Cl3 Ge1 Tl1 (space group P2$_{1}$2$_{1}$2$_{1}$) / HSE06 with spin-orbit coupling where it matters, at 300 K / m*$_{DOS}$,h (HSE06): 1.62 m₀